Computed values

According to PBEsol, Ti2ZrScP2 in I4mm has a cell volume (Z = 2) of 191.9 Å³.
At the r²SCAN level, hexagonal CdTe shows a cell volume V of 141.5 Å³, a number of atoms in the cell of 4 and a volume per atom of 35.37 Å³.
At the PBEsol level, orthorhombic KCN in Pmmn shows a cell volume (Z = 2) of 133.1 Å³ and a volume per atom of 22.18 Å³.
At the PET-OMat-S (machine-learned potential) level, MgZn2O3 in P63mc shows a volume of the conventional unit cell of 148.2 Å³, a number of formula units Z of 2 and a volume per atom of 12.35 Å³.
At the TPSS level, ordered Ta0.5Nb0.5Ni in P4/mmm shows a volume of the conventional unit cell (4 atoms) of 56.08 Å³ and a volume per atom of 14.02 Å³.
According to r2SCAN+rVV10, Al2SnAs2 in P21/c has a unit cell volume (Z = 16) of 1931 Å³.
At the r²SCAN level, MnCaLi3N3 in R-3 shows a unit cell volume (hexagonal axes, 48 atoms) of 517.4 Å³ and a volume per atom of 10.78 Å³.
According to PET-OMat-S (machine-learned potential), BiAgCs2Br6 in Fm-3m has a conventional cell volume of 1513 Å³ and a number of atoms in the cell of 40.
At the HSE06 level, Mo6RuAl in Pm-3 shows a cell volume of 119.7 Å³ and a number of formula units Z of 1.
At the r²SCAN level, Al2Na2K3RbH12 in Pn-3m shows a cell volume (40 atoms) of 532.4 Å³.
According to PBEsol, YLaO3 in P63/mmc has a volume of the unit cell of 163.2 Å³ and a number of formula units Z of 2.
At the PET-MAD-S 1.6 (machine-learned potential) level, ZnCd2MgSe4 in P-42m shows a volume of the conventional unit cell (8 atoms) of 212.1 Å³.
According to r²SCAN, Pd2CuF6 in P21/c has a cell volume V of 235.1 Å³, a number of atoms in the cell of 18 and a volume per atom of 13.06 Å³.
According to r²SCAN, Sc2CaS4 in Pnma has a unit cell volume (28 atoms) of 581.6 Å³.
At the HSE06 level, Pb2TiSrO6 in F-43m shows a cell volume V of 535.2 Å³ and a number of formula units Z of 4.
According to PW91, Si3Sn2Ge in Cm has a unit cell volume (24 atoms) of 621.9 Å³.
According to HSE06, Pb2Al2O5 in Pbcn has a volume of the unit cell of 571.7 Å³ and a number of atoms in the cell of 36.
At the r²SCAN level, ZrRhAlO5 in P21/c shows a unit cell volume of 657.3 Å³ and a number of formula units Z of 8.
At the r2SCAN+rVV10 level, RbBiTi2O6 in P4/mmm shows a cell volume V of 152.5 Å³ and a number of atoms in the cell of 10.
According to MACE-MPA-0 (machine-learned potential), Gd3LaO6 in Pm has a conventional cell volume of 150.1 Å³, a number of formula units Z of 1 and a volume per atom of 15.01 Å³.
According to HSE06, Rh3Ti in R-3m has a conventional cell volume (hexagonal axes, 12 atoms) of 164.9 Å³.
At the r2SCAN-L level, PbS in Amm2 shows a unit cell volume (12 atoms) of 368.9 Å³.
At the MACE-MPA-0 (machine-learned potential) level, Pd4In2SnSb in Pm (remark: doubtful: it relaxed to a cell whose proportions differ from the given one's by over 8%) shows a volume of the unit cell (Z = 1) of 157.3 Å³.
According to r2SCAN+rVV10, ReWTe2 in Pm has a unit cell volume (12 atoms) of 323.8 Å³ and a volume per atom of 26.98 Å³.